Task: estimate the r2SCAN result for rhombohedral Ti2Te3 [No. 148] (+1.5% biaxial strain in the (10-10) plane).
Answer: average volume per atom 25.9 A^3/atom